{"formula": "KCuZrSe3", "sg": "Cmcm", "xc": "r2SCAN meta-GGA", "modulus of rigidity [GPa]": 22.7, "Young's modulus of elasticity [GPa]": 56.5, "Poisson coefficient": 0.25, "density [g cm⁻³]": 4.90, "bulk modulus of elasticity [GPa]": 33.3, "AU": 2.4}
{"formula": "Cu3Zr3O", "sg": "#227", "xc": "r2SCAN meta-GGA", "modulus of rigidity [GPa]": 67, "Young's modulus of elasticity [GPa]": 177}